DFT results

At the r2SCAN meta-GGA level, Li6Sn2O7 (P-1) shows a unit cell volume (15 atoms) of 153.6 Å³.

According to DFT-LDA, alpha-quartz silicon(IV) oxide (P3₂21, no. 154) has a unit cell volume (9 atoms) of 102.7 Å³.

According to DFT (PBEsol), the Y-Cu-Al-Ga compound YCu₂AlGa (I4mm, no. 107) has a unit cell volume of 168.0 Å³ and a number of atoms in the cell of 10.

At the MACE-MPA-0 (machine-learned potential) level, tantalum niobium silicide (TaNbSi₄) (P2, no. 3) shows a unit cell volume of 262.1 Å³ and a number of formula units Z of 3.

At the r2SCAN+rVV10 level, copper plutonium chloride (CuPuCl₆) (C2/m, no. 12) shows a unit cell volume (Z = 2) of 409.1 Å³ and a volume per atom of 25.57 Å³.

At the r2SCAN meta-GGA level, CuAg₃SO (R3m, no. 160) shows a unit cell volume (hexagonal axes) of 357.4 Å³ and a number of formula units Z of 3.

According to DFT (PBE), ordered Si₀.₅Ge₀.₅ (Cm, no. 8) has a unit cell volume of 265.1 Å³ and a number of atoms in the cell of 12.

At the HISS level, Cd₃SSe₂ (Cm, no. 8) shows a unit cell volume of 327.6 Å³ and a number of formula units Z of 2.

According to BEEF-vdW, the Pd-In compound PdIn₆ (P4/mmm, no. 123) has a unit cell volume of 186.7 Å³ and a number of atoms in the cell of 7.

At the r2SCAN+D3(BJ) level, W₂Mo₂S₇Se (P3m1, no. 156) shows a unit cell volume of 218.6 Å³, a number of formula units Z of 1 and a volume per atom of 18.22 Å³.

At the PET-MAD-S 1.6+D3(BJ) (machine-learned potential) level, zirconium tin selenide (ZrSn₃Se₈) (P3̄m1, no. 164) shows a unit cell volume (12 atoms) of 312.2 Å³.

According to DFT (PBEsol), ScAlN2 (R-3m) has a unit cell volume (hexagonal axes) of 116.9 Å³ and a number of formula units Z of 3.